Computed values

PET-OMAD-S (machine-learned potential) run on AuTa (space group P4/mmm, No. 123) finished: cell volume V (2 atoms) = 33.74 Å³
SCAN run on ordered Zr0.75Ti0.25O2 (space group P-43m, No. 215) finished: cell volume V (12 atoms) = 130.7 Å³
GGA-PBEsol run on Sn2SiGeO8 (space group I-4m2, No. 119) finished: cell volume V = 266.7 Å³, number of formula units Z = 2
r²SCAN+rVV10 run on Hf3ZrO8 (space group Pmm2, No. 25) finished: cell volume V = 132.5 Å³, number of formula units Z = 1
GGA-PBEsol run on ScZn2Te3F (space group P-6m2, No. 187) finished: cell volume V = 144.5 Å³, number of atoms in the cell = 7
PET-OMAD-S (machine-learned potential) run on NbWC2 (space group Pmm2) finished: cell volume V = 129.5 Å³, number of atoms in the cell = 12
SevenNet-0 (machine-learned potential) run on CrNiAuPd (space group Pmmm, No. 47) finished: cell volume V = 58.01 Å³, number of atoms in the cell = 4, volume per atom = 14.50 Å³
PET-OMat-S (machine-learned potential) run on TaAu5 (space group P2/m, No. 10) finished: cell volume V (6 atoms) = 107.7 Å³
r²SCAN+rVV10 run on BiCuTe2 (space group Pnma) finished: cell volume V = 474.7 Å³, number of atoms in the cell = 16, volume per atom = 29.67 Å³
r²SCAN run on K3BrI2 (space group P-3m1) finished: cell volume V = 249.8 Å³, number of atoms in the cell = 6
r²SCAN run on InAl2As3 (space group Imm2, No. 44) finished: cell volume V (Z = 2) = 294.5 Å³
GGA-PBEsol run on Cs2KTiF6 (space group Fm-3m) finished: cell volume V = 739.2 Å³, number of formula units Z = 4
GGA-PBEsol run on normal spinel MgAl2O4 finished: cell volume V = 533.6 Å³, number of formula units Z = 8
r²SCAN run on Ba2Rh5Sn4 (space group Fmmm, No. 69) finished: cell volume V = 1012 Å³, number of formula units Z = 4
EAM (force field) run on MgPtPdAu (space group Pmmm) (remark: doubtful: it relaxed to a cell whose proportions differ from the given one's by over 8%) finished: cell volume V (4 atoms) = 66.01 Å³
r²SCAN run on Ac2Hf2O5S2 (space group I4/mmm) finished: cell volume V = 411.4 Å³, number of formula units Z = 2
GGA-PBEsol run on ordered Si0.5Ge0.5 (space group R3m, No. 160) finished: cell volume V (hexagonal axes, 24 atoms) = 514.7 Å³
r²SCAN+D3(BJ)+SOC run on La2TiNbGe2 (space group P-4m2, No. 115) finished: cell volume V (Z = 1) = 138.3 Å³, volume per atom = 23.05 Å³
SevenNet-0 (machine-learned potential) run on MgZnIn4O8 (space group F-43m, No. 216) finished: cell volume V = 743.3 Å³, number of formula units Z = 4
MACE-MPA-0 (machine-learned potential) run on Ta2Ru2RhCo3 (space group C2/m, No. 12) finished: cell volume V (16 atoms) = 218.1 Å³
r²SCAN+rVV10 run on Ni2ZrTe3 (space group P21/m) finished: cell volume V = 287.4 Å³, number of atoms in the cell = 12, volume per atom = 23.95 Å³
GGA-PBEsol run on YTaN2O (space group P21/c, No. 14) finished: cell volume V (20 atoms) = 245.4 Å³, volume per atom = 12.27 Å³
WC run on rocksalt SnS finished: cell volume V = 189.3 Å³, number of formula units Z = 4, volume per atom = 23.66 Å³
HSE run on cubic Laves phase ZrCo2 finished: cell volume V = 366.2 Å³, number of formula units Z = 8